Simulation summary

compound; space group; case; theory; result
Ca2Ir2In; C2/c, No. 15; -; DFT-r2SCAN; "formation energy relative to the convex hull 33 meV atom⁻¹; crystal binding energy relative to isolated atoms 4.69 eV atom⁻¹; N(EF) 0.58 per eV per atom; γ_bare 6.85 mJ/(mol K²); density 8.59 g/cm^3; heat of formation with spin-orbit effects included -0.512 eV atom⁻¹"
InGa5N6; P-4m2, No. 115; -; r²SCAN, harmonic, at constant volume; constant-volume heat capacity at 298 K (r2SCAN, harmonic approximation) 214 J/(mol K)
Cr2MnFe; Pmmm, No. 47; -; DFT-r2SCAN; "formation energy relative to the convex hull 152 meV atom⁻¹; crystal binding energy relative to isolated atoms 3.56 eV atom⁻¹; N(EF) 0.63 per eV per atom; γ_bare 5.96 mJ/(mol K²); density 7.21 g/cm^3"
ordered Sr0.5Ca0.5Mg; P4/mmm, No. 123; -; DFT-r2SCAN; "formation energy relative to the convex hull 38 meV atom⁻¹; crystal binding energy relative to isolated atoms 1.89 eV atom⁻¹; N(EF) 0.86 per eV per atom; γ_bare 4.04 mJ/(mol K²); density 2.14 g/cm^3"
CaAgF4; I4/mcm, No. 140; -; DFT-r2SCAN; "heat capacity at constant volume (50 K) 25.8 J/(mol K); heat capacity at constant volume (100 K) 68.4 J/(mol K); heat capacity at constant volume (200 K) 115.2 J/(mol K); heat capacity at constant volume (298 K) 131.4 J/(mol K); heat capacity at constant volume (600 K) 144.6 J/(mol K); heat capacity at constant volume (1000 K) 147.6 J/(mol K)"
Co4Ag; Immm; -; PBEsol+DMFT; Sommerfeld coefficient γ 104.45 mJ/(mol K²)
CaNiS2; Cmcm, No. 63; -; PBEsol+DMFT; Sommerfeld coefficient γ 5.132 mJ/(mol K²)
YFe4Al8; I4/mmm, No. 139; -; DFT-r2SCAN; "formation energy relative to the convex hull 0.0 meV atom⁻¹; crystal binding energy relative to isolated atoms 4.34 eV atom⁻¹; N(EF) 0.48 per eV per atom; γ_bare 14.7 mJ/(mol K²); density 4.62 g/cm^3"
Ba8P5H; I-4; element: H; r²SCAN+rVV10, harmonic, at constant volume; constant-volume heat capacity at 298 K (r2SCAN, harmonic approximation) 333 J/(mol K)
PdSb; -; -; DFT-r2SCAN; "relative volume of formation -11.3 %; ΔHf -84.2 kJ/mol; energy above the convex hull of competing phases -6.6 kJ/mol; Young's modulus 92.5 GPa; bulk modulus 115 GPa; shear modulus G 34 GPa"
RhSn; P213; -; DFT-r2SCAN; "formation energy relative to the convex hull 27 meV atom⁻¹; crystal binding energy relative to isolated atoms 4.81 eV atom⁻¹; N(EF) 0.22 per eV per atom; γ_bare 1.02 mJ/(mol K²); density 10.75 g/cm^3; heat of formation with spin-orbit effects included -0.454 eV atom⁻¹"
NiAu2In; P4/mmm; on the lattice of PdAu2In; PBEsol+DMFT; Sommerfeld coefficient γ 9.832 mJ/(mol K²)